Calculated properties

MgSn(BO3)2 (R-3), self-trapped hole / r²SCAN / EST: 0.70 eV / Et − Ev: 1.93 eV / energy cost of the lattice distortion: 1.23 eV / hopping activation energy Ea: 0.07 eV
Ni₂Ga₂Al (P3̄m1, #164) / PET-OMAD-S (machine-learned potential) / lowest q = 0 optical phonon frequency ν_opt (minus sign if imaginary): 144.7 cm^-1
BaCaPd2Al4 (Amm2) / rVV10 / calculated band gap: 0.00 eV
Ba₂Pd₂Sb (C2/c, #15) / r2SCAN+rVV10 / modulus of the palladium nuclear quadrupole coupling e²Qq/h: 257 MHz / highest-frequency Pd NQR line: 75.7 MHz / principal EFG component Vzz at the Sb site: 13.8 ×10²¹ V/m² / EFG asymmetry parameter η at the Sb site: 0.43 / modulus of the antimony nuclear quadrupole coupling e²Qq/h: 181 MHz / highest-frequency Sb NQR line: 52.6 MHz
Zr₆Ru₅Pd (001) (Immm, #71), 20.7 Å thin film / r2SCAN+rVV10 / density of states within about 0.2 eV of the Fermi energy: 0.634 states/eV per atom
YHBrI (P63mc), -2% uniaxial strain along [0001] / rVV10 / lowest q = 0 optical phonon frequency ν_opt (minus sign if imaginary): 22.34 cm^-1
CsSrNbSe₄ (P2₁/m, #11) / r2SCAN+rVV10 / effective hole mass parallel to b: 0.47 m0 / hole effective mass mh* at 5° from [100]: 2.2 m0 / mh at 5° to the (001) plane normal: 18 m0
WMoB2 (I41md) / r²SCAN / electronic DOS at the Fermi energy: 0.30 per eV per atom
ordered CdTe₀.₇₅S₀.₂₅ (Pmn2₁, #31) / r2SCAN+rVV10 / 3p orbital population per S atom (occupied states): 5.2 / mean energy of the filled sulfur 3p states measured from the valence band edge: -2.70 eV
CoPS (Pmn2₁, #31) / mBEEF (remark: doubtful: it includes the strain energy of another functional's geometry) / energy difference ΔE with respect to the Pca21 phase: -3.74 meV atom⁻¹
glassy Al₃NO₃, interstitial H, averaged over sites / HSE06 (remark: this method failed its lab check in oxides; a learned potential made the glass; the carrier often lies away from the defect; often metastable) / E(+1/0) - E_VBM: 4.44 eV / E_CBM - E(+1/0): 0.13 eV
LaYS3 (P21/m), at 600 K / r²SCAN / lattice thermal conductivity κL of an individual 100 nm crystallite along the a axis: 0.70 W/mK / b-axis lattice thermal conductivity of a single 100 nm grain: 1.3 W/mK / phonon thermal conductivity in the c direction inside one 100 nm grain: 0.78 W/mK